formula & symmetry & case & method & Seebeck coefficient at 600 K (doping 1e+18 per cm³) [μV/K] & Seebeck coefficient at 600 K (doping 1e+19 per cm³) [μV/K] & Seebeck coefficient at 600 K (doping 1e+20 per cm³) [μV/K] & Seebeck coefficient at 600 K (doping 1e+21 per cm³) [μV/K] \\
\hline
O$_8$PVY$_2$ & I$\bar{4}$m2 & positive charge carriers (holes) & HSE06+SOC & 811 & 613 & 416 & 226 \\
AlGa$_3$N$_4$ & Pm & positive charge carriers (holes) & HSE06+SOC & 710 & 513 & 319 & 148 \\